First-principles data

Calculations on NbMo3 [No. 225] with DFT-PBEsol yield a square-wire resistivity ρ (w = 8 nm, T = 300 K, SOC included) of 15.8 uOhm cm.